DFT results

When mobile electrons in CdAlAsSe [R3m, rhombohedral] is calculated with HSE06 + spin-orbit coupling, the Seebeck coefficient at 300 K and a carrier concentration of 1e+18 cm⁻³ is -229 μV/K, the Seebeck coefficient at 300 K and a carrier concentration of 1e+19 cm⁻³ is -79 μV/K and the Seebeck coefficient at 300 K and a carrier concentration of 1e+20 cm⁻³ is -21 μV/K.

When S on N's site in YSi3N5 [P212121] (site 4a at 0.18 0.7 0.7) is calculated with r2SCAN with HSE06 band edges, the PL band width W(300 K) for hole capture by the -1 state is 0.69 eV.

When Ni8Cu [I4/mmm, tetragonal] is calculated with DFT (PBEsol), the phonon contribution to the resistivity at T = 300 K along the best-conducting axis is 2.21 μΩ-cm, the mean spin polarisation of the phonon-limited current is 92 %, the abs(mean current spin polarization), e–ph scattering only is 92 % and the maximum spin polarization of the phonon-limited current over all directions is 92 %.

When Mg2ZnNiO4 [Cmmm, orthorhombic] is calculated with MACE-MPA-0 (machine-learned potential) (remark: not the ground state), the transverse sound velocity v_t of the polycrystalline aggregate is 4.364 km s⁻¹ and the Debye temperature from elastic constants is 675.4 K.

When calcite-type ZnCO3 is calculated with DFT (r2SCAN), the a-axis lattice constant is 4.652 Å and the c lattice constant is 14.968 Å. Experimentally, ZnCO3 (R-3c) has a = 4.653, c = 15.025 Å (calcite type (smithsonite), 299 K, X-ray diffraction).

When Na2AgAs [Cmcm] is calculated with r2SCAN + spin-orbit coupling (remark: The undoped crystal's own electrons and holes change the coefficient by 10 μV/K or more up to 10¹⁸ per cm³ at 900 K, and the second set's often at heavier doping and lower temperature too. Those values hang on the gap, and on giving electrons and holes the same relaxation time. r2SCAN usually makes a gap too narrow. HSE06 gives these bands a gap of 1.22 eV), the intrinsic carrier concentration at 600 K is 4.2e+15 per cm³ and the intrinsic carrier concentration at 900 K is 2.4e+17 per cm³.

We ran r2SCAN+U on NaCoAsCl6 [P312] and found that its shortest Co–Cl distance is 2.46 Å, its shortest As–Cl distance is 2.51 Å and its shortest Na–Cl distance is 2.83 Å.

We ran DFT (r2SCAN) on TiCo2Pd [P4/mmm] and found that its orbital-resolved DOS at E_F for Ti 3d (eV⁻¹ per Ti atom) is 0.37, its orbital-resolved DOS at E_F for Co 3d (eV⁻¹ per Co atom) is 0.63 and its orbital-resolved DOS at E_F for Pd 4d (eV⁻¹ per Pd atom) is 0.076.

When Cs3U3SnS8 [R-3m, rhombohedral] is calculated with r2SCAN+rVV10, the volume is 31 Å³ per atom.

We ran optB86b-vdW on mullite-type Bi2Ga4O9 and found that its ΔE_f is -1.8 eV/atom.

We ran DFT (r2SCAN) on Li4MgGa [P6/mmm, hexagonal] and found that its daylight transmittance of a 10 nm film is 40 %, its hyperbolic bandwidth is 0.00 eV and its mean imaginary part of the interband dielectric function from 800 to 2500 nm is 26.

We ran r2SCAN+rVV10 on glassy In0.7Sn0.25Ge0.05O1.65 (remark: a learned potential made the glass) and found that its harmonic phonon specific heat at 500 K is 0.426 J/g·K and its harmonic phonon specific heat at 600 K is 0.439 J/g·K.

We ran DFT (r2SCAN) on TbIr2Ge2 [P4/nmm, tetragonal] and found that its R at λ = 450 nm is 43 %, its R at λ = 550 nm is 50 %, its R at λ = 633 nm is 53 % and its R at λ = 650 nm is 55 %.

We ran r2SCAN+rVV10 on Rb2Ce2ZrSe6 [C2/m, monoclinic] and found that its Rb 4p electron count per atom (filled states) is 6.0, its occupied Rb 4p band center relative to the valence band maximum is -11.78 eV, its Ce 5d electron count per atom (filled states) is 1.7, its Ce 4f electron count per atom (filled states) is 1.2, its occupied Ce 4f band center relative to the valence band maximum is -0.25 eV and its Zr 4d electron count per atom (filled states) is 2.5.

We ran DFT (r2SCAN) on Mg2Sn2HgTe5 [Cm] and found that its ΔE_f is -0.5 eV/atom.

When La5Ir2Ag [I4/mcm] is calculated with DFT (r2SCAN), the average QTAIM atomic volume of La is 26.5 Å3, the average QTAIM atomic volume of Ir is 30.7 Å3 and the average QTAIM atomic volume of Ag is 37.7 Å3.